{"compound": "zincblende GaSb", "method": "HSEsol", "lattice constant a [Å]": 6.079, "observed": "a = 6.095 Å (zincblende, 77 K)"}
{"compound": "TbCoSi2", "space_group": "Cmcm", "method": "r2SCAN", "enthalpy of formation [eV per atom]": -0.76}
{"compound": "monoclinic LiCuPuS3", "space_group": "P21/m", "method": "r2SCAN", "magnetisation μ0M [T]": 0.41, "spin polarization ratio at the Fermi level [%]": 97}
{"compound": "Sb2Se3 (100) (Pnma)/BiOI (001) (P4/nmm) interface", "method": "r²SCAN+rVV10", "separation work [J m-2]": 0.212, "shortest interatomic distance across the interface [Å]": 3.73, "interface dipole (ID) [eV]": -0.0423}
{"compound": "GaSn2", "space_group": "C2/m", "method": "r2SCAN", "Fermi-level DOS projected onto Ga 4s orbitals (per eV per Ga atom)": 0.13, "Fermi-level DOS projected onto Ga 4p orbitals (per eV per Ga atom)": 0.29, "Fermi-level DOS projected onto Sn 5s orbitals (per eV per Sn atom)": 0.088, "Fermi-level DOS projected onto Sn 5p orbitals (per eV per Sn atom)": 0.41}
{"compound": "AlTi2O5", "space_group": "Cmcm", "method": "r²SCAN+rVV10", "average volume per atom [Å^3/atom]": 10.8}
{"compound": "LiAlB14", "space_group": "Imma", "system": "holes", "method": "r²SCAN+SOC", "600 K Seebeck coefficient when doped to 1e+18 carriers per cubic centimeter [μV K⁻¹]": 638, "600 K Seebeck coefficient when doped to 1e+19 carriers per cubic centimeter [μV K⁻¹]": 441, "600 K Seebeck coefficient when doped to 1e+20 carriers per cubic centimeter [μV K⁻¹]": 259, "600 K Seebeck coefficient when doped to 1e+21 carriers per cubic centimeter [μV K⁻¹]": 114}
{"compound": "ZrSiO4 (110) (I41/amd)/TaN (100) (Fm-3m) interface", "method": "r²SCAN+rVV10", "remark": "an idealized interface; this method failed its lab check", "static (relaxed-ion) inverse interfacial capacitance [m²/F]": -1.2, "relaxed-ion equivalent oxide thickness change ΔEOT [Å]": -0.4}
{"compound": "monoclinic BaSr3Zn2", "space_group": "C2/m", "method": "r2SCAN", "remark": "metallic, and in good metals electrons carry most of the heat", "Pugh's ratio B/G": 2.93, "speed of longitudinal sound waves [km/s]": 2.35, "vt [km/s]": 1.14, "average sound velocity [km/s]": 1.28, "Debye characteristic temperature [K]": 109, "κ_min [W/m-K]": 0.21}
{"compound": "K3AlAs2", "space_group": "P-1", "system": "self-trapped hole", "method": "r²SCAN+rVV10", "self-trapping energy [eV]": 0.15, "energy level above the valence band maximum [eV]": 0.47, "lattice distortion energy [eV]": 0.32}
{"compound": "trigonal Ba3Cu2RuO9", "space_group": "P-3m1", "system": "300 K", "method": "r2SCAN", "remark": "metallic, and in good metals electrons carry most of the heat; the lattice part leaves out scattering by electrons, so may be too high", "lattice thermal conductivity (κl) along [100] [W/m-K]": 2.1, "κph ∥ b [W/m-K]": 2.1, "lattice part of the thermal conductivity along c [W/m-K]": 2.0}
{"compound": "monoclinic Rb3Np(PO4)2", "space_group": "C2/m", "method": "r2SCAN", "energy above the hull (EAH) [meV per atom]": 0.0, "atomisation energy per atom [eV per atom]": 5.27, "calculated density [g/cm^3]": 4.77, "spin-orbit-corrected formation energy per atom [eV per atom]": -2.668}
{"compound": "LaTh4Se5", "space_group": "C2/m", "method": "r²SCAN+rVV10", "computed band gap in the presence of spin-orbit coupling [eV]": 0.00}
{"compound": "(210)-oriented cubic Ba4TiAs4 surface", "space_group": "P-43n", "system": "top layer BaAs (out of Ba5As), then 3 Ba (out of Ba5As), BaAs, BaAs5, Ti, Ba5As (out of Ba5As2) and Ba2As5, from the bulk band edges", "method": "r²SCAN+rVV10", "surface ionization energy [eV]": 3.27}
{"compound": "perovskite LaYO3", "system": "vacant O site (Va_O), 8d site (0.19, 0.57, 0.69)", "method": "DD-RSH-CAM", "remark": "further charges may be stable", "charge-state transition level (-/2-) referenced to the VBM [eV]": 6.44, "charge-state transition level (-/2-) under the CBM [eV]": 1.19}
{"compound": "orthorhombic PrPS", "space_group": "Pnma", "method": "r2SCAN", "enthalpy of formation [eV per atom]": -1.80}